Computed values

Within DFT-r2SCAN, NaMnHfS4 (Cm) is found to have a resistivity × MFP, worst axis of 565 ×10⁻¹⁶ Ω m² and a transport spin polarization of 100 %. Within DFT-r2SCAN, GaPt$_2$ (Pnma, #62) is found to have a resistivity × MFP, worst axis of 26.7 ×10⁻¹⁶ Ω m². Within DFT-r2SCAN, LaMg$_2$Sn (P4/mmm, #123) is found to have a resistivity × MFP, worst axis of 19.1 ×10⁻¹⁶ Ω m². Ag$_2$GaSr$_2$ (C2/m, #12) was studied in DFT-r2SCAN, where its resistivity × MFP, worst axis equals 41.5 ×10⁻¹⁶ Ω m². Within DFT-r2SCAN, Co$_6$LaSi$_4$ (P-6m2, #187) is found to have a resistivity × MFP, worst axis of 32.3 ×10⁻¹⁶ Ω m². Cr$_8$Mo (I4/mmm, #139) was studied in DFT-r2SCAN, where its resistivity × MFP, worst axis equals 37.7 ×10⁻¹⁶ Ω m². Within DFT-r2SCAN, AgAu5Zn3 (P63/mcm) is found to have a resistivity × MFP, worst axis of 10.7 ×10⁻¹⁶ Ω m². Within DFT-r2SCAN, Al$_2$IrMn (I4/mmm, #139) is found to have a resistivity × MFP, worst axis of 18.8 ×10⁻¹⁶ Ω m². Within DFT-r2SCAN, dhcp Pr (P6$_3$/mmc, #194) is found to have a resistivity × MFP, worst axis of 14.2 ×10⁻¹⁶ Ω m². Al$_4$Ga$_2$Zn (R-3m, #166) was studied in DFT-r2SCAN, where its resistivity × MFP, worst axis equals 7.48 ×10⁻¹⁶ Ω m². Within DFT-r2SCAN, Nb$_2$V$_5$W$_2$ (P-1, #2) is found to have a resistivity × MFP, worst axis of 13.5 ×10⁻¹⁶ Ω m². Within DFT-r2SCAN, In$_2$Pt$_2$Sc (Pmmn, #59) is found to have a resistivity × MFP, worst axis of 27.2 ×10⁻¹⁶ Ω m².